Calculated properties

## KBBF (KBe2(BO3)F2) (space group R32, no. 155)
r²SCAN results
magnitude of the Be quadrupole coupling constant: 0.239 MHz
highest-frequency Be NQR line: 0.120 MHz
zz component of the B electric-field-gradient tensor in its principal axis system: 2.64 ×10²¹ V/m²
EFG asymmetry parameter η at the B site: 0.00
magnitude of the B quadrupole coupling constant: 2.59 MHz
highest-frequency B NQR line: 1.29 MHz

## Zr2AlSi2 (space group Immm, no. 71)
r²SCAN results
magnitude of the Al quadrupole coupling constant: 5.88 MHz
highest-frequency Al NQR line: 1.62 MHz
zz component of the Si electric-field-gradient tensor in its principal axis system: 2.59 ×10²¹ V/m²
EFG asymmetry parameter η at the Si site: 0.93

## RaSrBiI (space group R3m, no. 160)
r2SCAN+rVV10 results
magnitude of the I quadrupole coupling constant: 97.0 MHz
highest-frequency I NQR line: 29.1 MHz

## TaV2Pt (space group P42/mmc, no. 131)
r²SCAN results
magnitude of the V quadrupole coupling constant: 2.33 MHz
highest-frequency V NQR line: 0.457 MHz

## La2AsSe (space group I41/amd, no. 141)
r2SCAN+rVV10 results
magnitude of the As quadrupole coupling constant: 12.8 MHz
highest-frequency As NQR line: 6.38 MHz
zz component of the Se electric-field-gradient tensor in its principal axis system: 1.47 ×10²¹ V/m²
EFG asymmetry parameter η at the Se site: 0.00

## LaRh3Sb (space group Cmcm, no. 63)
r²SCAN results
magnitude of the Sb quadrupole coupling constant: 249 MHz
highest-frequency Sb NQR line: 74.0 MHz

## Nb2GaB (space group P63/mmc, no. 194)
r²SCAN results
magnitude of the Ga quadrupole coupling constant: 56.4 MHz
highest-frequency Ga NQR line: 28.2 MHz
zz component of the B electric-field-gradient tensor in its principal axis system: 0.01 ×10²¹ V/m²

## C12H12CoS (space group C2, no. 5)
r2SCAN+rVV10 results
magnitude of the S quadrupole coupling constant: 25.9 MHz
highest-frequency S NQR line: 13.4 MHz